Computed values

r2SCAN+rVV10 gives the cubic Sr3SnO (100)/orthorhombic Nb3B4 (001) interface a work of separation of 1.98 J/m², a shortest distance across of 2.82 Å and a contact potential of -0.645 eV.

r2SCAN+U gives Mn3Fe2Cr(PO4)6 (P1) a magnetisation of 0.36 T.

r2SCAN+rVV10 predicts that trigonal Nb5S8 (P312) has a nearest neighbours (Nb–S) of 2.46 Å.

DFT (r2SCAN) predicts that tetragonal SrPtAuSn2 (P4/nmm) has a states at the Fermi level per eV per atom of its element (Sr 4d) of 0.42, a states at the Fermi level per eV per atom of its element (Pt 5d) of 0.21, a states at the Fermi level per eV per atom of its element (Au 5d) of 0.11, a states at the Fermi level per eV per atom of its element (Sn 5s) of 0.045 and a states at the Fermi level per eV per atom of its element (Sn 5p) of 0.47.

r2SCAN+rVV10 predicts that monoclinic Sr5PbSe6 (C2/m) has a volume of 30.2 Å³/atom.

DFT (r2SCAN) gives monoclinic Zn2Sn2As3Sb (C2) (-2.4% (001) biaxial strain) a lowest optical phonon at the zone centre (negative if imaginary) of 56.56 cm⁻¹.

DFT (r2SCAN) gives orthorhombic Sc4Ni3Rh (Pmmm) a reflectance (450 nm) of 35 %, a reflectance (550 nm) of 33 %, a reflectance (633 nm) of 45 % and a reflectance (650 nm) of 48 %.

DFT (r2SCAN) gives tetragonal Zr3Au2Zn (P4/mmm) a states at Fermi level with spin-orbit coupling of 0.67 per eV per atom.

DFT (r2SCAN) predicts that tetragonal Fe6CoPt2Ni (P4mm) (at 7.5 gigapascals) has a density of states within about 0.2 eV of the Fermi level of 0.608 states/eV per atom, a spin polarisation near the Fermi level of -57.89 % and a largest spin moment on one atom of 3.246 μB.

r2SCAN+U shifted to the HSE06 gap predicts that tetragonal Sr2BiFeO6 (I4/m) has a refractive index at 589 nm (across c) of 2.46 and a refractive index at 589 nm (along c) of 2.57.

DFT (r2SCAN) gives a neutral silicon vacancy defect in Cr3Si-type Mo3Si (Si-rich) a unrelaxed formation energy of 3.73 eV and a change of net moment of 0.0 μB.

DFT (r2SCAN) predicts that an interstitial fluorine atom in perovskite YRuO3 has a binding energy of one added F atom of 0.56 eV, a volume that one added F atom takes up of 7.8 Å³ and a change of the cell's net moment with one F atom added of 1 μB.

DFT (r2SCAN) gives a (011)-oriented surface of triclinic Be8Sn7GeAs12P4 (P1) (remark: may be polar) a surface energy of 0.95 J/m2.

DFT-PBEsol predicts that In2AlGaS6 (P1) has a lowest optical phonon at the zone centre (negative if imaginary) of 51.93 cm⁻¹, a mean electronic relative permittivity of 6.194 and a long-wavelength refractive index (mean over directions) of 2.489.

DFT-PBEsol predicts that monoclinic MnFeCo3PtNi2 (P2/m) (+1.2% (001) biaxial strain) has a density of states within about 0.2 eV of the Fermi level of 1.105 states/eV per atom, a spin polarisation near the Fermi level of -20.52 %, a largest spin moment on one atom of 2.999 μB, an energy relative to the unstrained cell of 3.903 meV/atom and a mean in-plane stress, positive in tension of 4.735 GPa.

DFT (r2SCAN) gives cubic Cr21Fe2C6 (Fm-3m) a log moment slope with log volume of 3.81 and a hydrostatic bulk modulus of 236 GPa.